Simulation summary

At the DFT (r2SCAN) level, Ca3FeN3 [P63/m] (at 300 K) shows a phononic part of the thermal conductivity for heat flow along the crystallographic a axis of 5.3 W/(m·K), a lattice thermal conductivity along the b axis of 5.3 W/(m·K) and a c-axis lattice thermal conductivity of 8.2 W/(m·K).